Computed values

According to r2SCAN+rVV10, ordered MgTe0.5S0.5 in No. 122 has a mass per unit volume of 3.16 g/cm³, a decomposition energy ΔEd (compound minus competing phases) of 55 meV per atom and an atomisation energy per atom of 3.61 eV per atom.